DFT results

Ta2Pd4Au3 (space group C2/m) | DFT (PBEsol) | cell volume: 282.1 Å³ | number of formula units Z: 2 | volume per atom: 15.67 Å³
CaTaNO2 (space group #74) | DFT (r2SCAN) | cell volume (Z = 4): 257.4 Å³
Hg2RhV2S6 (space group #12) | r²SCAN+rVV10 | cell volume: 478.3 Å³ | number of atoms in the cell: 22
La2PtO4 (space group #139) | hybrid DFT (HSE06) | cell volume (Z = 2): 207.9 Å³